Calculated properties

L12 Zr₃Al / r2SCAN / net moment: 0.00 μB/formula unit
monoclinic Ca₂Fe₃O₇ (P2₁) / r2SCAN / total spin moment: 0.00 μB/formula unit
monoclinic nickel aluminate (NiAl₂O₄) (Cm) / r2SCAN+U / total spin moment per formula unit: 0.00 μB
LaPdSnH2 (P63/mmc) / r2SCAN+rVV10 / magnetic moment: 0.00 μB per formula unit
perovskite dysprosium chromite / r2SCAN+U (remark: 4f moments left out) / magnetic moment: 0.00 μB/formula unit
trigonal Y₆MgSi₂Se₁₄ (P3) / r2SCAN / magnetic moment: 0.00 μB per formula unit
monoclinic Mn₂Fe₂Co (Cm) / PBEsol (remark: doubtful; another spin order may be lower) / magnetic moment: 1.48 μB/formula unit
tetragonal YPt₂GaSi (P4/nmm) / r2SCAN / magnetic moment per formula unit: 0.00 μB